Computed values

| Crystal | Space group | Case | Method | Remark | Result |
|---|---|---|---|---|---|
| K2CdO2 | #60 | K on the Cd site (K_Cd), in the growth limit that most favours this defect | r2SCAN with HSE06 band edges | further charges may be stable | ΔEf(q = +1) with the Fermi energy at the VBM 1.65 eV; ΔEf(q = -1) with the Fermi energy at the VBM 2.36 eV |
| Zn3BeTe4 | #215 | missing Be atom (v_Be), in the growth limit that most favours this defect | r2SCAN+rVV10 with HSE06 band edges | further charges may be stable | ΔEf(q = -1) with the Fermi energy at the VBM 1.93 eV; ΔEf(q = -2) with the Fermi energy at the VBM 2.51 eV |
| K3Al2As3 | P21/m | Mg on Al's site, in the growth that favours it most | r2SCAN+rVV10 with HSE06 band edges | further charges may be stable | ΔEf(q = 0) with the Fermi energy at the VBM 0.66 eV; ΔEf(q = -1) with the Fermi energy at the VBM 1.09 eV |
| 3C-SiC | - | substitutional N impurity at the C site (N_C), in the growth limit that most favours this defect | r2SCAN with HSE06 band edges | further charges may be stable | ΔEf(q = +1) with the Fermi energy at the VBM -1.34 eV; ΔEf(q = 0) with the Fermi energy at the VBM 0.85 eV |